{"compound": "Ba16AcSn15O47F", "space_group": "P1", "method": "B3LYP", "conventional cell volume (Z = 1) [Å³]": 1197}
{"compound": "ZnSnO2", "space_group": "P4mm", "method": "PBE+D3(BJ)", "cell volume (4 atoms) [Å³]": 67.04}
{"compound": "Ca3GaO", "space_group": "Pm-3m", "method": "optB88-vdW", "conventional cell volume [Å³]": 107.8, "number of formula units Z": 1}
{"compound": "Li2TaNbO6", "space_group": "R-3", "method": "LDA", "cell volume V (hexagonal axes) [Å³]": 308.9, "number of formula units Z": 3}
{"compound": "ZrWO5", "space_group": "Pm", "method": "PET-MAD-S 1.6 (machine-learned potential)", "volume of the unit cell [Å³]": 94.92, "number of atoms in the cell": 7, "volume per atom [Å³]": 13.56}
{"compound": "HfSi2O6", "space_group": "C222", "method": "PET-OMAD-S (machine-learned potential)", "unit-cell volume (18 atoms) [Å³]": 304.6}
{"compound": "Rb2K2Ag2AsP", "space_group": "Pm", "method": "LDA", "unit-cell volume [Å³]": 224.3, "number of atoms in the cell": 8, "volume per atom [Å³]": 28.03}
{"compound": "TlSc(SO4)2", "space_group": "P-3m1", "method": "r2SCAN", "conventional cell volume [Å³]": 191.0, "number of atoms in the cell": 12, "volume per atom [Å³]": 15.92}
{"compound": "MgAgZnGe", "space_group": "F-43m", "method": "SevenNet-l3i5 (machine-learned potential)", "unit cell volume (16 atoms) [Å³]": 293.8}
{"compound": "MgCd2HgTe4", "space_group": "Pm", "method": "PBEsol", "unit-cell volume [Å³]": 272.3, "number of formula units Z": 1}
{"compound": "YNiAl4Si2", "space_group": "R-3m", "method": "PBEsol", "unit cell volume (hexagonal axes) [Å³]": 427.5, "number of formula units Z": 3, "volume per atom [Å³]": 17.81}
{"compound": "Al8Ti8Ta5Nb3O48", "space_group": "Cm", "method": "r2SCAN", "volume of the conventional unit cell [Å³]": 1489, "number of formula units Z": 2}